DFT results

| Formula | Symmetry | Case | expt. | Method | Electron-phonon resistivity at 300 K [μΩ-cm] |
|---|---|---|---|---|---|
| tetragonal IrScSi₃ | #107 | - | - | PBEsol | 41.1 |
| hexagonal PbTlCdPd₃ | #187 | - | - | PBEsol | 13.3 |
| tetragonal Al₃Cu | #139 | - | - | PBEsol | 4.8 |
| cubic GaZnIr₂ | #225 | - | - | PBEsol | 3.0 |
| fcc Ir | Fm-3m | +2.25% shear strain between [001] and [110] | unstrained Ir (Fm-3m): resistivity = 5.1 μΩ cm (295 K, residual resistivity subtracted) | PBEsol | 4.4 |
| tetragonal InZr₂H₂ | #139 | - | - | r2SCAN | 49.3 |
| AlTi₂C MAX phase | #194 | at 10 GPa | AlTi2C (P63/mmc) at ambient pressure: resistivity = 39 μΩ cm (300 K) | PBEsol | 9.7 |
| trigonal strontium disilicide (SrSi₂) | #164 | - | - | r2SCAN | 25.7 |